{"compound": "MnCu₂YSr₂O₇", "space_group": "Ima2, No. 46", "method": "r²SCAN+U", "hull distance [meV/atom]": 74, "mass density [g cm⁻³]": 5.49}
{"compound": "PuYCaO₆", "space_group": "P3̄1c, No. 163", "method": "r2SCAN meta-GGA", "hull distance [meV/atom]": 83, "cohesive energy [eV/atom]": 5.95, "mass density [g cm⁻³]": 5.85, "E_form (SOC) [eV/atom]": -3.085}
{"compound": "Gd2H2ICl3", "space_group": "P3m1", "method": "r²SCAN+rVV10", "hull distance [meV/atom]": 10, "cohesive energy [eV/atom]": 4.23, "mass density [g cm⁻³]": 5.25, "E_form (SOC) [eV/atom]": -1.896}
{"compound": "Sc₂C₃N₆", "space_group": "C2/m, No. 12", "method": "r2SCAN meta-GGA", "hull distance [meV/atom]": 66, "cohesive energy [eV/atom]": 6.22, "mass density [g cm⁻³]": 2.90}
{"compound": "VSnInF₆", "space_group": "P1, No. 1", "method": "r²SCAN+U+rVV10", "hull distance [meV/atom]": 80, "mass density [g cm⁻³]": 4.69, "E_form (SOC) [eV/atom]": -2.585}
{"compound": "NiRa₂F₆", "space_group": "I4/mmm, No. 139", "method": "r²SCAN+U", "hull distance [meV/atom]": 0.0, "mass density [g cm⁻³]": 7.29, "E_form (SOC) [eV/atom]": -3.522}
{"compound": "ZrK₂Se₂S", "space_group": "C2/c, No. 15", "method": "r²SCAN+rVV10", "hull distance [meV/atom]": 36, "cohesive energy [eV/atom]": 4.32, "mass density [g cm⁻³]": 3.24}
{"compound": "Ba3Ga2Te6", "space_group": "C2/c", "method": "r²SCAN+rVV10", "hull distance [meV/atom]": 37, "cohesive energy [eV/atom]": 3.85, "mass density [g cm⁻³]": 5.44, "E_form (SOC) [eV/atom]": -1.318}
{"compound": "AgK₂Cl₂F₂", "space_group": "Cmce, No. 64", "method": "r2SCAN meta-GGA", "hull distance [meV/atom]": 0.0, "cohesive energy [eV/atom]": 3.22, "mass density [g cm⁻³]": 3.18}
{"compound": "InCrO3", "space_group": "R-3", "method": "r²SCAN+U", "hull distance [meV/atom]": 42, "mass density [g cm⁻³]": 6.36}
{"compound": "AuRbI₃", "space_group": "C2/m, No. 12", "method": "r²SCAN+rVV10", "hull distance [meV/atom]": 0.0, "cohesive energy [eV/atom]": 2.55, "mass density [g cm⁻³]": 5.54, "E_form (SOC) [eV/atom]": -0.737}
{"compound": "BiSiSe₃", "space_group": "R3̄, No. 148", "method": "r²SCAN+rVV10", "hull distance [meV/atom]": 0.0, "cohesive energy [eV/atom]": 3.57, "mass density [g cm⁻³]": 5.75, "E_form (SOC) [eV/atom]": -0.423}